Simulation summary

Calculations on orthorhombic CsHoSiS4 (P2_12_12_1) (evaluated at temperature T = 300 K) with r2SCAN+rVV10 yield a frequency below which heat is carried (50%) of 40 cm-1 and a frequency below which heat is carried (90%) of 121 cm-1.
Calculations on cubic Rh3VS4 (P-43m) (evaluated at temperature T = 600 K) with DFT (r2SCAN) yield a frequency below which heat is carried (50%) of 32 cm-1 and a frequency below which heat is carried (90%) of 131 cm-1.